DFT results

## Rb₃Rh₂I₉ (P6₃/mmc, hexagonal)
vdW-DF-cx results
unit cell volume: 1049 Å³
number of formula units Z: 2
volume per atom: 37.48 Å³

## P4O4SeTe (C2/m)
PBE+D3(BJ) results
unit cell volume (Z = 2): 386.2 Å³

## HfWGaC (P3̄m1, trigonal)
r²SCAN results
unit cell volume (8 atoms): 116.9 Å³

## Ir3CuAl6 (P3m1)
MACE-MPA-0 (machine-learned potential) results
unit cell volume (10 atoms): 156.7 Å³

## ZrSi₇C₃Ge₅ (R3m, rhombohedral)
PET-MAD-S 1.6 (machine-learned potential) results
unit cell volume (hexagonal axes, Z = 3): 850.2 Å³

## Y6MgAl5 (Cmmm)
r²SCAN results
unit cell volume (Z = 2): 573.1 Å³

## La₂AsSe (R3̄m, rhombohedral)
r2SCAN+rVV10 results
unit cell volume (hexagonal axes, Z = 3): 345.5 Å³

## CuAg₃Cd₂Si₂Te₈ (C2, monoclinic)
PET-OMat-S (machine-learned potential) results
unit cell volume (Z = 2): 1006 Å³

## CsPbF₃ (R3c, rhombohedral)
r2SCAN+rVV10 results
unit cell volume (hexagonal axes, Z = 6): 643.5 Å³

## LaNi2SbC (Cmcm)
HSE results
unit cell volume: 335.0 Å³
number of formula units Z: 4

## TiW (Imma, orthorhombic)
rVV10 results
unit cell volume: 132.6 Å³
number of atoms in the cell: 8

## Gd₂Zr₂O₇ (P2₁/c, monoclinic)
r²SCAN results
unit cell volume (44 atoms): 605.0 Å³